SrYCuTe2S [Cmcm, No. 63] by GW (G0W0 from r²SCAN) -> quasi-particle pole strength at the valence band top 0.75, Z factor at the conduction band edge 0.78